At the r²SCAN with HSE06's shift level, amorphous SiO2–Li2O–Al2O3–B2O3 (63 mol% SiO2, 17.1 mol% Li2O, 14.4 mol% Al2O3, 5.5 mol% B2O3) (remark: a learned potential made the glass) shows a theoretical E_Tauc of 6.834 eV and a n(633 nm) of 1.516.
According to HSE06 hybrid DFT, CuMgGa2Si3BN8 [Pc, No. 7] has a theoretical band-gap energy of 3.61 eV.
According to r²SCAN with spin–orbit coupling, conduction electrons in SnTe [Pnma, No. 62] (remark: The undoped crystal's own electrons and holes change the coefficient by 10 μV/K or more up to 10¹⁸ per cm³ at 300 K, up to 10¹⁹ at 600 K and up to 10¹⁹ at 900 K, and the second set's often at heavier doping and lower temperature too. Those values hang on the gap, and on giving electrons and holes the same relaxation time. r2SCAN usually makes a gap too narrow. HSE06 gives these bands a gap of 0.37 eV) has a max. power factor/τ (Seebeck magnitude ≥ 100 μV/K, T = 600 K) of 22 ×10¹⁰ W/(m K² s) and a max. power factor/τ (Seebeck magnitude ≥ 100 μV/K, T = 900 K) of 53 ×10¹⁰ W/(m K² s).
At the r²SCAN+rVV10 level, MgIrBr6 [C2/m] shows an average volume of magnesium atoms by Bader partitioning of 5.8 Å^3, an average volume of iridium atoms by Bader partitioning of 15.8 Å^3 and an average volume of bromine atoms by Bader partitioning of 34.1 Å^3.
According to HSE06 hybrid DFT, glaserite-type K3NaCr2O8 has a theoretical band-gap energy of 4.49 eV.
According to HSE06 hybrid DFT, silicon on the sulfur site in 2H-WS2 has an emission linewidth at 300 K for hole capture by the -2 charge state of 0.24 eV.
At the r2SCAN meta-GGA level, La9Al5S21 [R3] shows a dh of 8.7 pC/N, a minimum principal strain per unit electric field along the polar axis of -11.8 pC/N, a max. piezoelectric shear coefficient d_shear of 34.5 pC/N and a highest piezoelectric coupling k² for thickness-shear vibration of 9.8 %.
According to r²SCAN+rVV10, Ag3Br2Cl2 [P-1, No. 2] has a reflectivity for light of wavelength 450 nm of 8 %, a reflectivity for light of wavelength 550 nm of 4 %, a reflectivity for light of wavelength 633 nm of 34 % and a reflectivity for light of wavelength 650 nm of 41 %.
According to SevenNet-l3i5 (machine-learned potential), CuNb [Pm-3m, No. 221] (using the CuHf cell parameters) has an elastic stiffness coefficient c11 of 78.75 GPa, an elastic stiffness coefficient c12 of 99.51 GPa and an elastic stiffness coefficient c44 of 57.83 GPa.
At the HSE06 with spin–orbit coupling level, half-Heusler TiNiSn [F-43m, No. 216] shows an undoped Seebeck coefficient at 300 K of -385 μV/K, an undoped Seebeck coefficient at 600 K of -174 μV/K and an undoped Seebeck coefficient at 900 K of -111 μV/K.
According to DFT (PBEsol), LiMgAlO3 [Imm2] has a theoretical band-gap energy of 5.04 eV.
At the HSE06 hybrid DFT level, NiTa2Cl12 [P-1, No. 2] ([100] axis strained uniaxially by -3.6%) (remark: doubtful) shows a hole effective mass mh* harmonically averaged over directions of 1.522 m_e.
According to DFT (PBEsol), the (010) surface of Ca2LaTaO6 [C2/m] (5.9 Å film) has an E_surf of 0.90 J m-2.
According to r²SCAN with spin–orbit coupling, La2ScAlO6 [P21/c] has a SOC-induced valence-band spin splitting of 0.00 meV, a valence-band spin-splitting constant of 0.00 eV Å, a conduction-electron spin splitting of 0.00 meV and a spin-splitting strength α in the conduction band of 0.00 eV Å.
According to r2SCAN meta-GGA, SrPdSn3 [I4mm] has a thermal pressure slope ∂Pth/∂T along a at 300 K of 2.8 MPa/K, a thermal pressure slope ∂Pth/∂T along b at 300 K of 2.8 MPa/K and a thermal pressure coefficient along the c axis at 300 K of 2.7 MPa/K.
At the r²SCAN+rVV10 with HSE06 band edges level, a vacant germanium site in RbGe3As3 [Pnma, No. 62] (4c (0.41, 0.25, 0.74)) (remark: further charges may be stable) shows a zero-phonon line energy E_ZPL for capture of a hole by the defect with charge -1 of 0.63 eV, a relaxation energy for hole capture in charge state -1 of 0.27 eV, an avg. phonon energy (h⁺ capture at q = -1) of 12 meV, a lower limit on the Huang–Rhys factor for hole capture by a center of charge -1 of 21.9, a classical activation energy for non-radiative capture of a hole by the defect with charge -1 of 0.12 eV and an emission peak energy for radiative hole capture in charge state -1 of 0.37 eV.
At the r2SCAN meta-GGA level, TbGa [Cmcm, No. 63] shows a Drude plasma frequency of 3.14 eV, an rms electron group velocity at EF of 4.00 ×10⁵ m/s, a ρ0 × λ of 21.1 ×10⁻¹⁶ Ω m², a smallest principal plasma frequency of 2.54 eV, a largest intraband plasma frequency of 3.74 eV and a ρλ along the most favorable axis of 14.9 ×10⁻¹⁶ Ω m².
According to r2SCAN meta-GGA, CdGeN2 [I-42d, No. 122] (T/K = 300) has a median free path of the heat carriers of 370 nm, a median vg (heat carriers) of 3.3 km/s and a median relaxation time of heat-carrying phonons of 91 ps.
At the r²SCAN+rVV10 level, BaCaIn2I6 [R3] shows a Vzz(Ba) of 3.53 ×10²¹ V/m², an EFG asymmetry parameter η at the Ba site of 0.00, a magnitude of the Ba quadrupole coupling constant of 20.2 MHz, a highest nuclear quadrupole resonance frequency of barium of 10.1 MHz, a Vzz(Ca) of 0.162 ×10²¹ V/m² and an EFG asymmetry parameter η at the Ca site of 0.00.
According to PBEsol+DMFT, the (100) face of LaNiGe [P4/nmm, No. 129] (4.2 Å thick) has a largest persistent d-electron local moment in the paramagnet of 0.080 μB, a largest instantaneous d-shell moment m_inst of 1.006 μB and a ratio of the quasiparticle effective mass to the band mass of 1.118.
According to Boltzmann equation in the hybrid HSE06, rhombohedral Lu6MoO12 (temperature: 300) has an average lattice thermal conductivity at 300 K from the Boltzmann transport equation (HSE06) of 2.68 W/m-K, a κL along the lowest-κ direction at 300 K (HSE06, BTE) of 2.46 W/m-K, a ratio of largest to smallest principal lattice thermal conductivity at 300 K from the phonon Boltzmann equation at the HSE06 level of 1.27, an average phonon broadening relative to mode frequency at 300 K from the BTE with the HSE06 hybrid functional of 3.48 % and a coherence (tunnelling) conductivity normalised to total κL at 300 K (HSE06 + BTE) of 19.52 %.
According to r2SCAN meta-GGA, CsSb4F13 [I-4, No. 82] has an ab-plane hole mass of 6.6 m_e and an effective mass of holes in the c direction of 5.6 m_e.
According to r²SCAN+rVV10, the (001) face of TlSbP2S6 [P21, No. 4] has an E_surf of 0.31 J m-2.
According to r²SCAN with HSE06 band edges, a vacant lanthanum site in hexagonal La2O3 (remark: further charges may be stable) has a ZPL position for electron capture by a center of charge +1 of 4.12 eV, a relaxation energy for electron capture in charge state +1 of 3.43 eV, a mean energy of the phonons coupled to electron capture by a center of charge +1 of 43 meV, a lower limit on the Huang–Rhys factor for electron capture by a center of charge +1 of 79.0 and a classical energy barrier to non-radiative electron capture by the defect in charge state +1 of 0.03 eV.
At the PET-OMat-S (machine-learned potential) level, BeHg3SeTe3 [R3m, No. 160] (remark: without LO-TO splitting) shows a maximum zone-center phonon frequency (no LO-TO splitting) of 449 cm-1.
At the r2SCAN meta-GGA level, Sc2Co5InB2 [P4/mbm, No. 127] shows a ρλ along the worst axis of 60.0 ×10⁻¹⁶ Ω m² and a spin polarization P of the electric current of 3 %.
According to r2SCAN meta-GGA, Ag5InF8 [I-4, No. 82] has a mean atomic volume of 13.2 Å³ per atom.
According to r2SCAN meta-GGA, ZrTi3Fe4 [P4/mmm, No. 123] has a bare conduction-electron plasma energy Ep of 5.46 eV, an unscreened plasma energy (minimum over polarisation directions) of 5.40 eV, a lowest plasmon energy of 9.80 eV, a solar-weighted absorptance of an optically thick sample of 43 %, a daylight transmission at 10 nm thickness of 25 % and a width of the hyperbolic frequency range of 0.00 eV.
According to r2SCAN meta-GGA, BaBPO5 [P3221] (at 600 K) has a median heat-carrier speed in the least thermally conductive direction of 2.1 km/s and a median relaxation time τ of the heat carriers in the most thermally resistive direction of 4.2 ps.
According to r2SCAN meta-GGA, Cu4Te5O12Cl4 [P4/n] has a G of 20.8 GPa, an elastic modulus of 54.7 GPa, a Poisson ratio (ν) of 0.32, a ρ_calc of 4.91 g/cc, a bulk modulus −V(∂P/∂V) of 45.9 GPa and a universal anisotropic index of 0.83.
According to r2SCAN meta-GGA, BaAg2O2 [I41/amd] has a Vzz(Ag) of -21.6 ×10²¹ V/m², an EFG asymmetry parameter η at the Ag site of 0.47, a Vzz(Ba) of -13.8 ×10²¹ V/m², an EFG asymmetry parameter η at the Ba site of 0.00, a magnitude of the Ba quadrupole coupling constant of 78.7 MHz and a highest nuclear quadrupole resonance frequency of barium of 39.4 MHz.
At the r2SCAN meta-GGA level, a chemically disordered alloy of Ge0.381Ti0.619O2 [P42/mnm, No. 136] shows a mean atomic volume of 10.0 Å³ per atom.